Simulation summary

Compound, Space group, Theory, Result
K2ZrSiO5, Cmcm, r²SCAN, density 3.68 g/cm3; decomposition energy (negative if stable) 8 meV per atom; cohesive energy 5.91 eV per atom
GaSc₂F₉, P3̄m1, r²SCAN, net magnetic moment μ 0.00 μB per atom